DFT results

With r²SCAN+U, we obtain for niobium vanadium oxide (Nb2VO6) (P42/mnm, No. 136) a calculated band gap of 0.32 eV.

With PBEsol, we obtain for InGaSTe2 (Cc, No. 9) (-1% isotropic strain within the (001) plane) a lowest q = 0 optical phonon frequency ν_opt (minus sign if imaginary) of 35.48 cm^-1.

Calculations on BaSrCuZn intermetallic (R3m, No. 160) with r²SCAN+rVV10 yield an electric field gradient V_zz at Zn of 5.49 ×10²¹ V/m², a η_Q(Zn) of 0.00, an abs(C_Q) for Zn of 16.2 MHz and a highest zero-field quadrupole resonance frequency of the Zn nuclei of 4.86 MHz.

Calculations on Cu2Al2SeS3 (C2) with r²SCAN yield an rms vibrational amplitude of Se in the a direction at 298 K of 0.094 angstrom, an RMS atomic displacement (Se, b axis, 298 K) of 0.086 angstrom, a √⟨u_c²⟩ of Se at 298 K of 0.090 angstrom, an rms vibrational amplitude of S in the a direction at 298 K of 0.088 angstrom, an RMS atomic displacement (S, b axis, 298 K) of 0.089 angstrom and a √⟨u_c²⟩ of S at 298 K of 0.089 angstrom.

With HSE06, we obtain for Tb2CuGe4O12 (P-1, No. 2) a mass density of 5.63 g/cm3 and an energy above the convex hull of competing phases of 0 meV/atom.

Calculations on SrHfSi2O7 (C2, No. 5) with r²SCAN yield a most intense Raman peak of 438 cm^-1, a percent of the area under the Raman spectrum due to the strongest band of 9, a Raman efficiency (strongest line) of 9.9 ×10⁻⁹ per cm per sr, a total Raman efficiency S_tot of 120 ×10⁻⁹ per cm per sr and an average high-frequency dielectric constant ε_∞ of 3.12.

Calculations on In2TeCl (Pmmn, No. 59) with HSE06 yield a calculated electronic band gap E_g with SOC included of 0.00 eV.

With r²SCAN+U, we obtain for thallium iron tin oxide (TlFe2SnO6) (P1, No. 1) a density of states at the Fermi level of 0.048 per eV per atom.

With r²SCAN, we obtain for CrPdPt2 intermetallic (P4/mmm, No. 123) a real dielectric function ε_1(633 nm) of -9.9 and an imaginary part of the dielectric constant at a wavelength of 633 nm of 17.

Calculations on a nearest-neighbor S_O–Ge_Ga pair in β-gallium oxide (C2/m, No. 12) with HSE06 yield a M_tot (q = +3) of 0 Bohr magnetons and a M_tot (q = +1) of 0 Bohr magnetons.

Calculations on Ge_P in RuSi4P4 (P1, No. 1) (Wyckoff position 1a (0.34, 0.23, 0.76)) with r²SCAN with HSE06 band edges yield an unpaired electron number in the q = 0 state of 1 and an unpaired electron number in the q = -1 state of 0.00.

Calculations on Zn6Ga8Al intermetallic (P-31m, No. 162) with r²SCAN yield an electron occupation of the 3d subshell per zinc atom of 9.9, a DOS-weighted average of E − E_F over occupied Zn 3d states of -7.89 eV, an electron occupation of the 4s subshell per gallium atom of 1.4, a DOS-weighted average of E − E_F over occupied Ga 4s states of -5.83 eV, an electron occupation of the 4p subshell per gallium atom of 2.3 and a DOS-weighted average of E − E_F over occupied Ga 4p states of -3.84 eV.

With r²SCAN+rVV10, we obtain for rubidium strontium lead sulfide (Rb2SrPb2S4) (C2/m, No. 12) an energy separation ΔE to the next valence band of 0.63 eV.

With r²SCAN, we obtain for ErGa intermetallic (Cmcm, No. 63) a volume-normalized absorption cross section of a small nanosphere in water (400–700 nm) of 19 μm²/μm³ and a volume-normalized absorption cross section of a small nanosphere in water (700–1350 nm) of 6.9 μm²/μm³.

Calculations on barium disulfide (C2/c, No. 15) (calculated at 300 K) with r²SCAN+rVV10 yield a lattice thermal conductivity of 3.3 W m-1 K-1, a k_L (no isotope scattering) of 3.3 W m-1 K-1, a lattice thermal conductivity κ_L for 100 nm grains of 2.3 W m-1 K-1, a lattice contribution to the thermal diffusivity of 2.5 mm²/s, a constant-volume heat capacity of 1.32 MJ/(m³ K) and a heat-capacity-weighted anharmonic linewidth-to-frequency ratio in percent of 2.1.

Calculations on Sc2MgPd4Sn intermetallic (R-3m, No. 166) with r²SCAN yield a ρ × λ (worst axis) of 22.6 ×10⁻¹⁶ Ω m².